- bridgmanite (MgSiO3) [Pnma]: DFT (r2SCAN) average phonon frequency of the Mg atoms 319 1/cm, average phonon frequency of the Si atoms 497 1/cm, average phonon frequency of the O atoms 538 1/cm
- BaYAu2Ge2 [P-3m1]: DFT (r2SCAN) elastic stiffness C11 143 GPa, elastic stiffness C12 46.6 GPa, elastic stiffness C13 54.0 GPa, elastic stiffness C33 69.8 GPa, elastic stiffness C44 30.7 GPa, elastic stiffness C14 7.0 GPa
- YPt₂Al [P6₃/mmc, No. 194]: DFT (r2SCAN) wavelength at the reflectance minimum 400 nm, dip reflectance 40 %
- BaMnAsF (100) [P4/nmm, No. 129], top layer BaMnAsF, then BaMnAsF, from the bulk band edges: hybrid DFT (HSE06) surface ionization potential (IP) 3.84 eV